La6Au5In (space group #71) by r²SCAN => mean Bader basin volume (La) 23.3 Å³, mean Bader basin volume (Au) 31.8 Å³, mean Bader basin volume (In) 30.8 Å³
CaPdAuGa2 (space group #129) by r²SCAN => electrons per atom (filled shells, Pd 4d) 9.3, band centre from the Fermi level (filled shells, Pd 4d) -3.53 eV, electrons per atom (filled shells, Au 5d) 9.6, band centre from the Fermi level (filled shells, Au 5d) -5.35 eV, electrons per atom (filled shells, Ga 4s) 1.3, band centre from the Fermi level (filled shells, Ga 4s) -6.53 eV
Mg(IO3)2 (space group #4), electrons as charge carriers by HSE06 + SOC => Seebeck coefficient at 600 K (doping 1e+18 per cm³) -710 μV/K, Seebeck coefficient at 600 K (doping 1e+19 per cm³) -512 μV/K, Seebeck coefficient at 600 K (doping 1e+20 per cm³) -314 μV/K, Seebeck coefficient at 600 K (doping 1e+21 per cm³) -127 μV/K
Ti2CoCuSn2 (space group #115), temperature: 300 by Boltzmann equation in r²SCAN => mean lattice thermal conductivity in r2SCAN at 300 K 12.0 W/(m K), lattice thermal conductivity in its worst direction at 300 K by the Boltzmann equation in r2SCAN 10.21 W/(m K), ratio of the best direction's lattice thermal conductivity to the worst's at 300 K by the Boltzmann equation in r2SCAN 1.27, mean width of the phonons, as a share of their frequency, at 300 K by the Boltzmann equation in r2SCAN 0.64 %, share of the lattice thermal conductivity that is tunnelling between modes at 300 K by the Boltzmann equation in r2SCAN 0.95 %
orthorhombic Ba2SiO4, mobile holes (h⁺) by r²SCAN + SOC => Seebeck coefficient at 300 K (doping 1e+18 per cm³) 760 μV/K, Seebeck coefficient at 300 K (doping 1e+19 per cm³) 562 μV/K, Seebeck coefficient at 300 K (doping 1e+20 per cm³) 363 μV/K, Seebeck coefficient at 300 K (doping 1e+21 per cm³) 165 μV/K
Y2TiPt4Si3 (space group #115) by r²SCAN => nearest neighbours (Pt–Si) 2.36 Å, nearest neighbours (Ti–Pt) 2.52 Å, nearest neighbours (Y–Si) 3.10 Å
HgMgZn2SeTe3 (space group #6) by PBEsol => bulk modulus 45 GPa
In2TiO5 (space group Pnma), interstitial In by r²SCAN with HSE06 band edges (remark: further charges may be stable) => transition level above valence band (+3/+1) 3.50 eV
Mg(OH)F (space group #19) by r²SCAN shifted to the HSE06 gap => refractive index at long wavelengths 1.48, electronic permittivity 2.19, refractive index at 589 nm 1.49, birefringence at long wavelengths 0.020, birefringence at 589 nm 0.020, Abbe number 99
CaNiP2O7 (space group #14) by r²SCAN+U => bulk over shear modulus 1.95, longitudinal sound speed 7.26 km/s, transverse sound speed 4.00 km/s, mean sound speed 4.46 km/s, Debye temperature 589 K, minimum lattice thermal conductivity 1.7 W/(m K)
K2Te3 (space group #62), (210) surface, terminated by KTe over Te by r²SCAN+rVV10 => tensile surface stress averaged over directions 0.4 N/m
La3Ni2Cu3 (space group P-62m), double counting: fixed, bands: r2scan, kelvin: 600 by r²SCAN+DMFT at 600 K with a fixed double counting, paramagnetic => paramagnet's gap by DMFT 0.0 eV, mass enhancement by DMFT 1.05, paramagnet's largest lasting local moment along one axis by DMFT 0.03 μB, largest instantaneous local moment along one axis by DMFT 0.95 μB
tetragonal TeO2(110)/cubic PbSe(111) by r²SCAN+rVV10 => work of separation 0.69 J/m², shortest distance across 2.33 Å, interface dipole -0.16 eV
orthorhombic V2B3(010)/cubic RuSi(100) by r²SCAN+rVV10 => shortest distance across 2.27 Å, interface dipole -0.52 eV
ScCo4Ga3 (space group #123) by r²SCAN => mean spins with what they induce (Co) 0.61 μB
SrMg5Sn2 (space group #71) by r²SCAN => net moment 0.00 μB/atom
GaAlAsSb (space group #156), at 8 GPa by TPSSh => theoretical smallest direct gap 1.199 eV
Y2Ti3O9 (space group #62) by r²SCAN+rVV10 => density 4.75 g/cm³, energy above competing phases 55 meV/atom, cohesive energy 7.10 eV/atom
SrCaSn2S4 (space group P2/m) by r²SCAN+rVV10 => bulk modulus 60 GPa
Na5NpO6 (space group #12), +0.75% biaxial strain in the (100) plane by SOGGA11 => theoretical band gap 1.38 eV
CaHfZn (space group P4/nmm) by r²SCAN => quadrupole coupling size (Hf) 1505 MHz, highest NQR line (Hf) 322 MHz, field gradient Vzz (Zn) -1.09 ×10²¹ V/m², field gradient's asymmetry (Zn) 0.00, quadrupole coupling size (Zn) 3.20 MHz, highest NQR line (Zn) 0.961 MHz
Ba3BiAs4 (space group Immm), +0.75% uniaxial strain along [001] by PBEsol => density of states within about 0.2 eV of the Fermi level 0.366 states/eV per atom, energy relative to the unstrained cell 0.221 meV/atom, uniaxial stress, positive in tension 0.332 GPa
ScIn2S4 (space group Imma) by r²SCAN => shear modulus 17 GPa, Young's modulus 47 GPa
Ag4ZnPd3O8 (space group #12) by r²SCAN => bulk modulus 134 GPa
ScHfFe2 (space group #123) by r²SCAN => colour CIELAB (L*) 78, colour CIELAB (a*) 4, colour CIELAB (b*) 6, colour CIELAB (C*) 7
InSb(P2O7)2 (space group Pna21), (010) surface, ending in O over O and PO, from the bulk band edges by HSE06 => surface ionization energy 11.17 eV
PbHfS3 (space group #62) by r²SCAN+rVV10 => theoretical band gap 1.58 eV
CsNd2Ag3Te5 (space group #63) by r²SCAN+rVV10 => elastic constant (C44) 20.2 GPa, elastic constant (C55) 18.7 GPa, elastic constant (C66) 18.2 GPa
AuTeCl7 (space group #2) by r²SCAN+rVV10 => bulk over shear modulus 2.46, longitudinal sound speed 2.09 km/s, transverse sound speed 1.07 km/s, mean sound speed 1.20 km/s, Debye temperature 118 K, minimum lattice thermal conductivity 0.26 W/(m K)
C28H28P6 (space group #2) by r²SCAN => r2SCAN gap without the coupling 3.17 eV
BaIn(AsO4)2 (space group C2/m) by r²SCAN => mean Bader charge (Ba) 1.71 e, mean Bader charge (In) 2.09 e, mean Bader charge (As) 2.82 e, mean Bader charge (O) -1.18 e
HfCuGe (space group #139) by r²SCAN => rms displacement at 298 K (Hf, c) 0.064 Å, rms displacement at 298 K (Hf, perpendicular to c) 0.062 Å, rms displacement at 298 K (Cu, c) 0.076 Å, rms displacement at 298 K (Cu, perpendicular to c) 0.088 Å, rms displacement at 298 K (Ge, c) 0.069 Å, rms displacement at 298 K (Ge, perpendicular to c) 0.063 Å